Calculated properties

Q: What does r²SCAN+rVV10 give for SnCdSbP (Cc)?
A: The unit cell volume (16 atoms) is 470.7 Å³ and the volume per atom is 29.42 Å³.

Task: estimate the rVV10 result for AlB2P3 (Amm2).
Answer: unit cell volume (Z = 4) 458.6 Å³

Task: estimate the DFT-PBEsol result for MoHf$_4$Si$_3$C$_8$ (P3m1).
Answer: unit cell volume (Z = 1) 211.7 Å³ and volume per atom 13.23 Å³

Task: estimate the DFT (r2SCAN) result for the Yb-Mg-Sn compound YbMgSn (P-62m).
Answer: unit cell volume 232.2 Å³ and number of atoms in the cell 9

Q: What does PET-MAD-S 1.6 (machine-learned potential) give for the Zr-V compound ZrV$_3$ (Fm-3m)?
A: The unit cell volume (16 atoms) is 248.6 Å³.

Q: What does DFT (r2SCAN) give for LiOs2Rh2 (R-3m)?
A: The unit cell volume (hexagonal axes, Z = 3) is 207.9 Å³.

Task: estimate the PET-MAD-S 1.6 (machine-learned potential) result for Zr$_4$GeBi$_7$ (Pm).
Answer: unit cell volume (Z = 1) 309.8 Å³ and volume per atom 25.81 Å³

Q: What does DFT (r2SCAN) give for the Ir-Pd-Ga compound IrPd$_3$Ga$_4$ (R3)?
A: The unit cell volume (hexagonal axes) is 351.1 Å³ and the number of formula units Z is 3.

Q: What does DFT (r2SCAN) give for InAlO$_3$ (indium aluminum oxide) (R3c)?
A: The unit cell volume (hexagonal axes) is 305.1 Å³, the number of atoms in the cell is 30 and the volume per atom is 10.17 Å³.

Q: What does HISS give for SrAgSi$_3$ (strontium silver silicide) (Fmm2)?
A: The unit cell volume is 392.0 Å³, the number of formula units Z is 4 and the volume per atom is 19.60 Å³.

Q: What does r²SCAN+rVV10 give for Si$_3$O$_6$At (C2/m)?
A: The unit cell volume (40 atoms) is 666.0 Å³.

Task: estimate the HISS result for the V-Mo compound V$_7$Mo (I4/mmm).
Answer: unit cell volume 210.3 Å³, number of formula units Z 2 and volume per atom 13.15 Å³

Q: What does DFT-PBEsol give for VGe$_3$S$_8$ (Immm) (remark: not the ground state; doubtful)?
A: The unit cell volume is 452.8 Å³ and the number of atoms in the cell is 24.

Task: estimate the PBE0 result for La$_6$TaO$_{12}$ (lanthanum tantalum oxide) (P-1).
Answer: unit cell volume 303.4 Å³ and number of formula units Z 1

Task: estimate the DFT (r2SCAN) result for Si$_2$GeSn (R3m).
Answer: unit cell volume (hexagonal axes) 289.8 Å³ and number of formula units Z 3

Task: estimate the PBE+U result for Mg$_2$VGaO$_5$ (magnesium vanadium gallium oxide) (Cc).
Answer: unit cell volume 400.7 Å³ and number of atoms in the cell 36